{"formula": "CuAl (11-2) [C2/m]/MoS2 (0001) [P6_3/mmc]", "xc": "r2SCAN+rVV10", "shortest nearest-neighbor distance across the interface [angstrom]": 2.29, "interface dipole [eV]": -0.365}
{"formula": "HfPt2S5Se", "sg": "P3m1", "xc": "r2SCAN", "computed band gap E_g [eV]": 0.26}
{"formula": "Y3RhIr2In2Sn", "sg": "Amm2", "xc": "r2SCAN", "Sn 5p electron count per atom (filled states)": 2.7, "tin 5p band centre (filled states only, Fermi level at zero) [eV]": -3.20}
{"formula": "LaYAg2Sn2", "sg": "P3m1", "xc": "r2SCAN", "lanthanum electric field gradient (V_zz) [×10²¹ V/m²]": -1.65, "electric field gradient asymmetry η at the lanthanum nucleus": 0.00, "unsigned quadrupole coupling constant (QCC) of La [MHz]": 8.22, "highest La NQR frequency [MHz]": 1.76, "yttrium electric field gradient (V_zz) [×10²¹ V/m²]": -1.01, "electric field gradient asymmetry η at the yttrium nucleus": 0.00}
{"formula": "Ga5Ge2Bi", "sg": "P1", "xc": "r2SCAN", "enthalpy of formation [eV atom⁻¹]": 0.10}
{"formula": "VN (100) [Fm-3m]/SrIn2P2 (0001) [P6_3/mmc]", "xc": "r2SCAN+rVV10", "remark": "this method failed a lab check: work of separation", "interfacial work of separation [J/m²]": 1.48}
{"formula": "B2 VTc", "xc": "r2SCAN", "d_NN(V–Tc) [angstrom]": 2.60}
{"formula": "NiAu4Cd", "sg": "P4/mmm", "xc": "r2SCAN+rVV10", "enthalpy of formation [eV atom⁻¹]": -0.03}
{"formula": "MgIrSb", "sg": "Pnma", "xc": "r2SCAN", "density of states at the Fermi level [per eV per atom]": 0.39}
{"formula": "Ba2Cu2VF12", "sg": "P-1", "xc": "r2SCAN+U", "remark": "without LO-TO splitting", "highest-frequency Γ mode without LO–TO splitting [cm^-1]": 630}
{"formula": "SrLaAsO", "sg": "Pmc2_1", "xc": "r2SCAN+rVV10", "strontium electric field gradient (V_zz) [×10²¹ V/m²]": 10.0, "electric field gradient asymmetry η at the strontium nucleus": 0.91, "unsigned quadrupole coupling constant (QCC) of Sr [MHz]": 74.1, "highest Sr NQR frequency [MHz]": 11.5, "lanthanum electric field gradient (V_zz) [×10²¹ V/m²]": -25.0, "electric field gradient asymmetry η at the lanthanum nucleus": 0.05}
{"formula": "ordered Hf0.5Ti0.5Nb0.5Ta0.5C2", "sg": "P-1", "case": "ε_biax = -1.6% in the (100) plane", "xc": "PBEsol", "density of electronic states g(E) within roughly 0.4 eV on either side of the Fermi level [states/eV per atom]": 0.285, "total energy per atom referenced to zero strain [meV/atom]": 10.97, "average in-plane stress (σ_xx + σ_yy)/2 (tensile > 0) [GPa]": -10.32}
{"formula": "ordered ZnTe0.5S0.5", "sg": "I-42d", "case": "temperature: 300", "xc": "r2SCAN+rVV10", "r2SCAN Boltzmann-transport lattice thermal conductivity κ_l along the best-conducting direction at 300 K [W m⁻¹ K⁻¹]": 13.92, "isotope-pure κ_ph at T = 300 K, averaged over directions (BTE, r2SCAN) [W m⁻¹ K⁻¹]": 14.82, "four-phonon contribution to the total scattering rate of heat-carrying phonons at 300 K (BTE, r2SCAN) [%]": 20.0, "phonon mean-free-path at a normalised accumulated thermal conductivity of 0.5 at 300 K (Peierls–Boltzmann equation, r²SCAN) [nm]": 198.4, "r2SCAN-BTE κ_l ∥ a at 300 K [W m⁻¹ K⁻¹]": 13.87, "lattice contribution to the thermal conductivity along b at 300 K (Boltzmann transport, r2SCAN meta-GGA) [W m⁻¹ K⁻¹]": 13.87}
{"formula": "ZnF2 (100) [P4_2/mnm] grown on GaAs (110) [F-43m]", "xc": "r2SCAN+rVV10 with HSE06 band edges", "valence band offset of ZnF2 with respect to GaAs [eV]": -4.85, "conduction band offset of ZnF2 with respect to GaAs [eV]": 0.00100}
{"formula": "InS", "sg": "Pnnm", "case": "H_i defect, at the chemical potential limit most favorable to the defect", "xc": "r2SCAN with HSE06 band edges", "defect formation energy ΔH_D,q (q = +1, E_F = E_V) [eV]": 0.12, "defect formation energy ΔH_D,q (q = -1, E_F = E_V) [eV]": 3.53}
{"formula": "B20 ReSi", "lab value": "band gap = 0 eV (FeSi type, a metal, no gap)", "xc": "r2SCAN", "computed band gap E_g [eV]": 0.00}
{"formula": "KZnSbS3", "sg": "P2_1/m", "xc": "r2SCAN+rVV10", "average volume of potassium atoms by Bader partitioning [Å3]": 20.8, "average volume of zinc atoms by Bader partitioning [Å3]": 13.1, "average volume of antimony atoms by Bader partitioning [Å3]": 22.7, "average volume of sulfur atoms by Bader partitioning [Å3]": 30.5}
{"formula": "InGaTe5", "sg": "I-4", "xc": "r2SCAN+rVV10", "magnetic moment [Bohr magnetons per atom]": 0.00}
{"formula": "Sn2Sc2S5", "sg": "P-3m1", "xc": "rVV10", "lowest optical phonon frequency at Γ (imaginary shown as negative) [cm^-1]": 43.26}
{"formula": "MgHfZr4", "sg": "P2_1/m", "xc": "r2SCAN", "enthalpy of formation [eV atom⁻¹]": 0.09}
{"formula": "Sr3Mn2WO9", "sg": "P-3m1", "xc": "r2SCAN+U", "Re(ε) at 633 nm": 3.7, "imaginary permittivity ε″ at 633 nm": 5.0}
{"formula": "ZrFeP", "sg": "P4/nmm", "xc": "r2SCAN", "bare intraband plasma frequency ħω_p [eV]": 2.37, "smallest eigenvalue of the unscreened plasma frequency tensor [eV]": 2.10, "energy of the lowest plasmon mode [eV]": 19.42, "−ε′/ε″ (633 nm)": 0.11, "absorptance averaged over the solar spectrum in the opaque limit [%]": 43, "visible transmittance T_vis at a film thickness of 10 nm [%]": 26}
{"formula": "MgSe/MgS (substrate: CdS0.965Se0.035(001))", "xc": "HSE06 + spin-orbit coupling", "conduction band offset of MgS with respect to MgSe [eV]": 0.178, "valence band offset of MgSe with respect to MgS [eV]": 0.585, "computed E_g(MgSe) [eV]": 3.53, "computed E_g(MgS) [eV]": 4.29}
{"formula": "AgCuCdSiS4", "sg": "I-4", "xc": "r2SCAN + spin-orbit coupling", "remark": "The undoped crystal's own electrons and holes change the coefficient by 10 μV/K or more up to 10¹⁸ per cm³ at 900 K, and the second set's often at heavier doping and lower temperature too. Those values hang on the gap, and on giving electrons and holes the same relaxation time. r2SCAN usually makes a gap too narrow. HSE06 gives these bands a gap of 2.10 eV", "S_undoped(900 K) [uV/K]": -550}